With r2SCAN+D3(BJ), we obtain for cubic In3La in Pm-3m a unit cell volume of 106.2 Å³ and a number of formula units Z of 1.
Calculations on gamma′-NNi4 with PET-OMat-S (machine-learned potential) yield a unit cell volume of 51.54 Å³ and a number of formula units Z of 1.
With PBE, we obtain for rocksalt SrTe in Fm-3m a unit cell volume (8 atoms) of 301.4 Å³.
Calculations on cubic Mo2O6Rb in Fd-3m with PET-OMat-S (machine-learned potential) yield a unit cell volume (Z = 8) of 1118 Å³.
With r²SCAN, we obtain for trigonal Mn2Pt3Zn in P-3m1 (remark: not the ground state) a unit cell volume of 176.9 Å³, a number of atoms in the cell of 12 and a volume per atom of 14.74 Å³.
Calculations on hexagonal AuZn4Zr in P6/mmm with r2SCAN+SOC yield a unit cell volume of 95.48 Å³, a number of atoms in the cell of 6 and a volume per atom of 15.91 Å³.
Calculations on Cr2Tl in I4/mmm with r²SCAN yield a unit cell volume of 89.38 Å³ and a number of atoms in the cell of 6.
Calculations on 8H-SZn with PBEsol yield a unit cell volume (Z = 8) of 307.8 Å³.
Calculations on tetragonal Ru4Sn3Ti in I4/mmm with r²SCAN yield a unit cell volume of 253.4 Å³ and a number of atoms in the cell of 16.
Calculations on rhombohedral CoPdSn6 in R-3 with HSE06 yield a unit cell volume (hexagonal axes, Z = 3) of 563.3 Å³ and a volume per atom of 23.47 Å³.
Calculations on rhombohedral Ge2SbV in R3m with rev-vdW-DF2 yield a unit cell volume (hexagonal axes) of 238.9 Å³ and a number of atoms in the cell of 12.
Calculations on cubic AlB3N4 in P-43m with PET-OMAD-S (machine-learned potential) yield a unit cell volume (8 atoms) of 55.73 Å³.